Simulation summary

When TlSe-type KInS2 is calculated with DFT-PBEsol, the static dielectric constant is 9.3.